Calculations on Sc6MnSb2 [P-62m] with r²SCAN yield a total magnetic moment of 1.22 μB per formula unit.
Calculations on Hf$_2$SiN$_4$ [Fd$\bar{3}$m] with PBEsol yield a magnetic moment of 0.00 μB per formula unit.
Calculations on K$_3$CrPu$_2$Te$_6$ [C2/m] with r²SCAN+rVV10 yield a net moment per formula unit of 13.00 μB.
With r²SCAN+rVV10, we obtain for GaAlS$_2$ [R3m] a net magnetic moment of 0.00 μB/formula unit.